Calculated properties

We ran r2SCAN+rVV10 on Ti substituting for In (site 1 of 4) in In4Al3PAs6 (space group R3m) (1 in 12) and found that its net spin magnetization integrated over the cell is 1 μB and its maximum site-projected spin moment is 0.798 μB.

When trigonal RbNiCoCl6 (space group P312, no. 149) is calculated with r2SCAN+U+rVV10, the EFG V_zz (Cl) is 14.2 ×10²¹ V/m², the (V_xx − V_yy)/V_zz at the Cl site is 0.95, the unsigned quadrupole coupling constant (QCC) of Cl is 28.0 MHz and the max. NQR freq. (Cl) is 16.0 MHz.

We ran HSE06 on an iron-for-silicon substitution (Fe_Si) in a-Zr16.67Si16.67O66.67 (at.%) (averaged over sites) (remark: this method failed its lab check; a learned potential made the glass) and found that its ε(0/-) − E_v is 1.44 eV, its E_c − ε(0/-) is 4.12 eV, its ε(-/2-) − E_v is 3.73 eV and its E_c − ε(-/2-) is 1.84 eV.

When hexagonal Ru(10-11)/orthorhombic AlGaN2(100) [wurtzite (11-20)] is calculated with r2SCAN+rVV10, the d_min (film–substrate) is 2.05 Å and the dipole potential step across the interface is 0.409 eV.

We ran r2SCAN+rVV10 on chalcopyrite AgGaTe2(101)/trigonal HfS2(0001) and found that its work of separation W_sep is 0.19 J m⁻², its d_min (film–substrate) is 2.86 Å and its dipole potential step across the interface is -0.21 eV.

We ran r2SCAN on tetragonal TaNi4P2 (space group P42/mnm, no. 136) (remark: metallic, and in good metals electrons carry most of the heat) and found that its bulk-to-shear modulus ratio is 2.62, its speed of longitudinal sound waves is 6.01 km s⁻¹, its shear wave velocity is 3.02 km s⁻¹, its Debye velocity is 3.39 km s⁻¹, its Debye temperature θ_D is 447 K and its lower limit of lattice thermal conductivity is 1.3 W/m·K.

When Hf4MnCu (space group P4/mmm) is calculated with r2SCAN, the number of electrons in occupied 5d states per Hf atom is 3.2, the band center ε_5d − E_F of occupied Hf states is -1.75 eV, the number of electrons in occupied 3d states per Mn atom is 5.5, the band center ε_3d − E_F of occupied Mn states is -2.79 eV, the number of electrons in occupied 3d states per Cu atom is 9.6 and the band center ε_3d − E_F of occupied Cu states is -3.54 eV.

We ran r2SCAN+U on orthorhombic Mn2PdO6 (space group Pnma, no. 62) and found that its density is 5.55 g/cm^3 and its energy relative to the most stable decomposition products is 21 meV/atom.

When monoclinic CsAuPSeS2 (space group C2/m, no. 12) is calculated with r2SCAN+rVV10, the number of electrons in occupied 5p states per Cs atom is 6.0, the barycentre of the filled part of the Cs 5p band referenced to the valence band edge E_v is -7.47 eV, the number of electrons in occupied 5d states per Au atom is 9.6, the barycentre of the filled part of the Au 5d band referenced to the valence band edge E_v is -3.07 eV, the number of electrons in occupied 3p states per P atom is 3.0 and the number of electrons in occupied 4p states per Se atom is 4.6.

We ran r2SCAN on hexagonal La3AgGeS7 (space group P63, no. 173) (remark: signs depend on the cell's orientation) and found that its piezoelectric tensor component e14 is -0.10 C m⁻², its piezoelectric tensor component e15 is -0.21 C m⁻², its piezoelectric tensor component e31 is -0.37 C m⁻² and its piezoelectric tensor component e33 is 0.57 C m⁻².

We ran r2SCAN+rVV10 on orthorhombic CsTbSiS4 (space group P212121, no. 19) (remark: 4f levels left out) and found that its calculated smallest valence-to-conduction band separation at the same k-point is 3.26 eV.

We ran DD-RSH-CAM on an aluminum-for-scandium substitution (Al_Sc) in rhombohedral Sc2(CN2)3 (space group R-3c, no. 167) and found that its ε(+/0) − E_v is 0.88 eV and its E_c − ε(+/0) is 5.10 eV.

We ran r2SCAN on orthorhombic AuP (space group Imma, no. 74) and found that its distance to the convex hull is 0.0 meV/atom, its cohesion energy is 3.56 eV per atom, its density is 8.30 g/cm^3 and its DFT+SOC formation energy is -0.147 eV per atom.

When the (110) surface of LaYInGa (space group P4mm) (5.2 Å film) is calculated with optPBE-vdW, the work function Φ is 3.26 eV.

We ran r2SCAN + spin-orbit coupling on free carriers (electrons) in tetragonal BaLa2PdO5 (space group P4/mbm, no. 127) (remark: The electrons are so heavy that they may hop rather than move in bands, which the calculation assumes) and found that its thermopower S with 1e+18 carriers/cm³ at 300 K is -821 uV/K, its thermopower S with 1e+19 carriers/cm³ at 300 K is -622 uV/K, its thermopower S with 1e+20 carriers/cm³ at 300 K is -424 uV/K and its thermopower S with 1e+21 carriers/cm³ at 300 K is -224 uV/K.

When the (110) surface of tetragonal RbAuC2 (space group P4/mmm, no. 123) (12.6 Å thick) is calculated with HSE06, the calculated lowest direct bandgap is 3.019 eV.